Computed values

Ir<sub>2</sub>ZrIn (space group I4/mmm) was studied in DFT-r2SCAN, where its Bader partial charge averaged over Ir sites equals -1.22 e, its Bader partial charge averaged over Zr sites equals 1.79 e and its Bader partial charge averaged over In sites equals 0.65 e.

BaV2O6 (space group Pbam) (on the lattice of BaNb2O6) was studied in HISS (remark: without LO-TO splitting), where its highest phonon wavenumber at q = 0 (without LO–TO splitting) equals 1017 1/cm.

Within DFT-r2SCAN, In<sub>2</sub>AsSb (space group Pmn2<sub>1</sub>) is found to have an average volume per atom of 32 Å^3/atom.

YSc5P6 (space group C2/m) was studied in DFT-r2SCAN, where its ħω_p (intraband, unscreened) equals 2.53 eV, its energy of the lowest plasmon mode equals 0.62 eV, its extent of the optically clear region above the plasmon energy equals 0.26 eV, its solar absorptivity of the opaque material equals 59 %, its visible light transmittance of a 10 nm film equals 34 % and its width of the energy range where the principal components of Re ε differ in sign equals 0.00 eV.